First-principles data

HfZrTa$_2$Si$_2$ [Cm] by PET-MAD-S 1.6 (machine-learned potential) → unit cell volume 207.7 Å³, number of formula units Z 2
Sb$_4$Se$_5$S [P2$_1$/m] by r2SCAN+rVV10 → unit cell volume 550.4 Å³, number of formula units Z 2, volume per atom 27.52 Å³
yellow-phase cesium tin triiodide by GGA-PBE → unit cell volume 946.2 Å³, number of atoms in the cell 20
AgTlVF$_6$ [F-43m] by r²SCAN → unit cell volume 616.3 Å³, number of atoms in the cell 36